{"formula": "Au7AgCoSn3", "sg": "No. 44", "xc": "r²SCAN", "remark": "doubtful; another spin order may be lower", "magnetic moment [μB/formula unit]": 1.93}